First-principles data

r²SCAN run on Rh3Tl2S2 [R-3m] finished: conventional cell volume (hexagonal axes, 21 atoms) = 394.6 Å³
r2SCAN+U run on trigonal CrFeNaF₆ [P321] finished: cell volume (Z = 3) = 338.0 Å³, volume per atom = 12.52 Å³
r²SCAN run on tetragonal PtRhRu₂ [I4/mmm] finished: unit cell volume = 111.7 Å³, number of formula units Z = 2
r²SCAN run on tetragonal Ru₂SrSi₂ [I4/mmm] finished: unit-cell volume = 183.5 Å³, number of atoms in the cell = 10, volume per atom = 18.35 Å³
r²SCAN run on NaTl2AlF6 [Fm-3m] finished: unit cell volume = 573.8 Å³, number of atoms in the cell = 40
r2SCAN+U run on monoclinic RhMn₃Li₂O₈ [C2/m] finished: conventional cell volume (Z = 2) = 285.6 Å³
r²SCAN run on tetragonal V₂NaCsO₆ [I4/mmm] finished: conventional cell volume = 745.6 Å³, number of formula units Z = 4, volume per atom = 18.64 Å³
LDA run on hexagonal ZnSe (zinc selenide) [P6₃/mmc] finished: volume of the unit cell = 71.24 Å³, number of formula units Z = 2, volume per atom = 17.81 Å³